Simulation summary

## ScRe$_2$O$_6$ in P2$_1$/c, monoclinic
r²SCAN results
computed E$_g$ (with SOC): 0.00 eV

## HfCuGa in P6$_3$mc, hexagonal
r²SCAN results
C$_{11}$: 256 GPa
C$_{12}$: 95.3 GPa
C$_{13}$: 76.0 GPa
C$_{33}$: 227 GPa
C$_{44}$: 103 GPa